compound	space group	functional	result
tetragonal ordered GaP$_{0.25}$As$_{0.5}$Sb$_{0.25}$	P$\bar{4}$m2, #115	DFT-r2SCAN	conventional cell volume 188.1 Å³; number of atoms in the cell 8
tetragonal La$_{2}$Ni$_{3}$RhAs$_{4}$	P$\bar{4}$m2, #115	DFT-r2SCAN	conventional cell volume 174.6 Å³; number of formula units Z 1; volume per atom 17.46 Å³
SnWO5	Pm	DFT-PBE	conventional cell volume 98.44 Å³; number of formula units Z 1
NaPdO6I	P312	PET-OMat-S (machine-learned potential)	conventional cell volume 123.5 Å³; number of atoms in the cell 9